Sr2Pd5Cu2Sb (P4/mbm) was studied in r²SCAN, where its shortest Pd–Cu bond length equals 2.56 Å, its shortest Sr–Cu bond length equals 2.80 Å and its shortest Pd–Sb bond length equals 2.87 Å.
Ga2SnSe4 (Cccm) was studied in r2SCAN + SOC, where its undoped conductivity σ along lattice vector a divided by scattering time τ at 900 K equals 0.00029 ×10¹⁸ per Ω m s, its intrinsic b-axis conductivity per unit relaxation time (σ_b/τ) at T = 900 K equals 0.00030 ×10¹⁸ per Ω m s and its σ_c/τ (undoped, 900 K) equals 0.00086 ×10¹⁸ per Ω m s.
Within r2SCAN, against HSE06's band edges, S_i in CdTe (cadmium(II) telluride) is found to have a donor depth below E_c of 1.30 eV and an ionisation energy of the defect's deepest level with respect to the closer band edge of 0.22 eV.
monoclinic Y2ScGaN4 (C2, monoclinic) was studied in PBEsol, where its electron effective mass equals 0.22 m₀.
alpha-PdBi2 (C2/m) was studied in PBEsol + SOC, where its phonon energy at which the cumulative resistivity at 77 K reaches 50% of its total equals 7.2 meV.
V_O in orthorhombic BaGa4O7 (Pmn2_1, orthorhombic) (Wyckoff site 4b, x = 0.13, y = 0.72, z = 0.86, growth conditions minimizing the defect formation energy) was studied in r2SCAN with HSE06 band edges (remark: further charges may be stable), where its defect formation energy E^f for a mid-gap Fermi level equals -0.40 eV.
orthorhombic NbV3C2 (101) (Imma, orthorhombic) was studied in r²SCAN, where its surface formation energy equals 2.8 J m-2.
Within HSE06, tetragonal NaAgAl2S4 (I-4, tetragonal) (under biaxial strain of -1% in the (001) plane) is found to have an atomic volume of 22 Å^3/atom.
Te_i in cubic Mg3HgTe4 (P-43m, cubic) was studied in HSE06, where its E(1+/2+) - E_VBM equals 0.13 eV, its E_CBM - E(1+/2+) equals 1.86 eV, its E(0/1+) - E_VBM equals 0.62 eV and its E_CBM - E(0/1+) equals 1.37 eV.
Within r²SCAN, trigonal SnGeSi4 (P3m1, trigonal) is found to have a bulk modulus B of 78 GPa.
Within r²SCAN, cubic LaMgFe4 (F-43m, cubic) is found to have a nearest-neighbour Fe–Fe distance of 2.53 Å, a shortest Mg–Fe bond length of 3.02 Å and a shortest La–Fe bond length of 3.04 Å.
Within PBEsol, P2-NaCoO2 (P63/mmc) is found to have a hole conductivity effective mass (directional harmonic mean) of 4.424 m₀.
tetragonal AgCdAlTe3 (I-42d, tetragonal) was studied in r²SCAN, where its ε_∞ (r2SCAN) equals 7.57.
tetragonal Sc2ZrAl (I-4m2, tetragonal) was studied in r²SCAN, where its ħω_p (intraband, unscreened) equals 1.99 eV, its lowest volume plasmon energy E_p equals 14.14 eV, its localised surface plasmon Q factor (−ε_1/ε_2) for 633 nm light equals 0.12, its percentage of solar radiation absorbed by an opaque slab equals 42 %, its visible light transmittance of a 10 nm film equals 21 % and its mean imaginary part of the interband dielectric function from 800 to 2500 nm equals 37.
Ge_Ga (site 3 of 3) in monoclinic InGa4Al3P8 (Pm, monoclinic) (1 out of 8) was studied in MS0 (remark: doubtful: it includes the strain energy of another functional's geometry), where its ΔE_sub equals 1.8 eV.
rhombohedral FeCrF6 (R-3, rhombohedral) was studied in r2SCAN+U, where its electron effective mass equals 4.60 m₀.
orthorhombic Y3CoC4 (Immm, orthorhombic) was studied in r²SCAN, where its average Bader charge of Y equals 1.71 e, its average Bader charge of Co equals -0.11 e and its average Bader charge of C equals -1.26 e.
orthorhombic BeMg3Se2Te2 (Pmm2, orthorhombic) was studied in HSE12s (remark: without LO-TO splitting), where its top zone-centre optical mode equals 467 1/cm.
Within r²SCAN, triclinic Li4HP5O15 (P-1, triclinic) is found to have an electron density-of-states effective mass of 0.58 m₀, a 300 K effective density of conduction-band states N_C of 1.1e+19 cm⁻³, a splitting between the lowest and second-lowest conduction bands of 1.15 eV, a hole effective mass of 21 m₀, a hole DOS mass m_dh of 19 m₀ and an effective DOS N_v (T = 300 K) of 2.1e+21 cm⁻³.
rhombohedral Rh3IrB3 (R-3, rhombohedral) was studied in r²SCAN, where its ρλ along the worst axis equals 17.1 ×10⁻¹⁶ Ω m².
Within r²SCAN, tetragonal CuZn2AlSe4 (I-42m, tetragonal) is found to have an enthalpy of formation of -0.8 eV per atom.
Within r²SCAN, Mg3ZnO4 (R-3m) is found to have a C11 of 342 GPa, a C12 of 94.4 GPa, a C13 of 80.9 GPa, a C33 of 358 GPa, a C44 of 94.3 GPa and a C14 of 25.5 GPa.
monoclinic Li2CeBiS4 (P2/m, monoclinic) was studied in r²SCAN, where its electron effective mass equals 0.61 m₀.
rhombohedral AgHg6F12 (R-3, rhombohedral) was studied in r²SCAN, where its σ_abs/V for a small spherical nanoparticle in water at λ = 400–700 nm equals 3.0 μm²/μm³ and its σ_abs/V for a small spherical nanoparticle in water at λ = 700–1350 nm equals 21 μm²/μm³.
rhombohedral Ge3(PO4)F3 (R3, rhombohedral) was studied in r²SCAN, where its atomic volume equals 16 Å^3/atom.
Ge_Al in monoclinic Sr2AlGeP (P2_1/m, monoclinic) (at the defect's most favorable μ limit) was studied in r2SCAN+rVV10 with HSE06 band edges, where its formation energy E_f of the defect with charge +1 for a Fermi level at the top of the valence band equals 0.54 eV and its formation energy E_f of the defect with charge 0 for a Fermi level at the top of the valence band equals 1.01 eV.
Within HSE06 + SOC, p-type carriers in hexagonal Ba4OCl6 (barium oxide chloride) (P6_3mc, hexagonal) (remark: The holes are so heavy that they may hop rather than move in bands, which the calculation assumes) is found to have a 600 K Seebeck coefficient when doped to 1e+18 carriers per cubic centimeter of 789 μV/K, a 600 K Seebeck coefficient when doped to 1e+19 carriers per cubic centimeter of 591 μV/K, a 600 K Seebeck coefficient when doped to 1e+20 carriers per cubic centimeter of 392 μV/K and a 600 K Seebeck coefficient when doped to 1e+21 carriers per cubic centimeter of 192 μV/K.
triclinic Ag2GeAsSe4 (P1, triclinic) was studied in r²SCAN, where its ρλ along the worst axis equals 42.6 ×10⁻¹⁶ Ω m².
SiO2(100) [I-42d] with a monoclinic Cu2SiS3(010) overlayer was studied in r2SCAN+rVV10, where its shortest interatomic distance across the interface equals 1.62 Å.
YIr2P (I41/amd) was studied in r²SCAN, where its 4d-projected electron count per Y site in the occupied bands equals 2.1, its centre of gravity of the occupied Y 4d states with respect to the Fermi energy equals -3.36 eV, its 5d-projected electron count per Ir site in the occupied bands equals 7.9, its centre of gravity of the occupied Ir 5d states with respect to the Fermi energy equals -3.67 eV, its 3p-projected electron count per P site in the occupied bands equals 3.5 and its centre of gravity of the occupied P 3p states with respect to the Fermi energy equals -6.18 eV.
Within PBEsol, rhombohedral Hg2Zn3S2Te3 (R3m, rhombohedral) (sheared by +1.5% between the [1-100] and [11-20] axes) is found to have a lowest zone-center optical phonon frequency (negative if imaginary) of 17.30 1/cm.
orthorhombic Sr5Sn2Te2 (Cmce, orthorhombic) was studied in r2SCAN+rVV10, where its nearest-neighbour Sn–Sn distance equals 2.99 Å, its shortest Sr–Te bond length equals 3.40 Å and its shortest Sr–Sn bond length equals 3.43 Å.